Computed values

At the DFT-r2SCAN level, hexagonal LaBaSi4N7 in P63mc shows a root-mean-square displacement of barium along the c axis at 298 K of 0.076 angstrom, a Ba RMS displacement ⊥ c at 298 K of 0.080 angstrom, a root-mean-square displacement of lanthanum along the c axis at 298 K of 0.062 angstrom, a La RMS displacement ⊥ c at 298 K of 0.067 angstrom, a root-mean-square displacement of silicon along the c axis at 298 K of 0.059 angstrom and a Si RMS displacement ⊥ c at 298 K of 0.062 angstrom.
At the DFT-r2SCAN level, Sc3Ni2Ge4 in C2/m shows an abs. cross section per particle volume (small sphere in water, 400–700 nm) of 13 μm²/μm³ and an abs. cross section per particle volume (small sphere in water, 700–1350 nm) of 5.6 μm²/μm³.
According to N12-SX, the (100) surface plane of tetragonal MgCs2Cl4 in I4/mmm (10.1 Å thick film) (remark: doubtful: it includes the strain energy of another functional's geometry) has a specific surface energy of 0.18 J/m².
At the r2SCAN+rVV10 level, orthorhombic TiPbOF4 in Pbcm shows a Pb 6s electron count per atom (filled states) of 1.9, a DOS-weighted average of E − E_VBM over occupied Pb 6s states of -4.00 eV, a Pb 6p electron count per atom (filled states) of 0.6, a DOS-weighted average of E − E_VBM over occupied Pb 6p states of -3.14 eV, a Ti 3d electron count per atom (filled states) of 1.8 and a DOS-weighted average of E − E_VBM over occupied Ti 3d states of -3.06 eV.
At the DFT-r2SCAN level, triclinic Mg2S2O7 in P-1 shows an E_hull of 104 meV/atom, a cohesive energy E_c of 4.66 eV/atom and a crystallographic density D_x of 2.64 g/cm³.
At the DFT-r2SCAN level, tetragonal IrRh3Zr4 in I4/mmm shows a D(E_F) of 0.83 per eV per atom.
At the DFT-r2SCAN level, tetragonal BiIn2Pd2 in P4/mbm shows a Pd–In nearest-neighbor distance of 2.82 angstrom and a Pd–Bi nearest-neighbor distance of 3.05 angstrom.
According to HSEsol, monoclinic Hg2WO4 (mercurous tungstate) in C2/c has a computed smallest direct band-gap energy E_g,dir of 3.29 eV, a computed energy gap including spin-orbit interaction of 2.98 eV, a crystallographic density D_x of 9.52 g/cm³ and a decomposition energy (negative if stable) of 11 meV/atom.
According to DFT-r2SCAN, orthorhombic Rh3La4Si in Pmm2 has an ε_2^inter(3 eV) of 15 and an ε_2^inter(5 eV) of 7.0.
At the DFT-r2SCAN level, monoclinic La5O10Se2Cl3 in C2/m shows a mean Bader effective charge Q_B of La of 2.18 e, a mean Bader effective charge Q_B of Se of 2.11 e, a mean Bader effective charge Q_B of Cl of -0.78 e and a mean Bader effective charge Q_B of O of -1.28 e.
According to DFT-r2SCAN, a dilute Ga solute in hexagonal Sn3Y5 in P63/mcm (remark: it replaces Sn) has a solution energy referenced to the solute chemical potential at saturation of 0.01 eV and a ΔV on adding the solute of -6.0 Å³ per solute atom.
At the optB86b-vdW level, cubic InMgSrK in F-43m shows a density of states N(E) averaged over approximately E_F ± 0.2 eV of 0.945 states/eV per atom and a mean Fermi velocity ⟨v_F⟩ of 4.459 10⁵ m/s.
At the DFT-HSE06 level, tetragonal Os2GdSi2 in I4/mmm (remark: doubtful: it includes the strain energy of another functional's geometry) shows a formation energy of -0.78 eV/atom.
At the DFT-HSE06 level, tetragonal Zn2GeS4 in I-4 shows a computed E_g of 3.11 eV.
At the DFT-r2SCAN level, orthorhombic AuNi2La2 in Cmmm shows an average volume per atom of 21.4 Å³ per atom.
At the DFT-r2SCAN level, the (10-1) surface of FeMo2S4 in C2/c (ending in 2 S over S, from the bulk band edges) shows a surface electron affinity of 4.51 eV.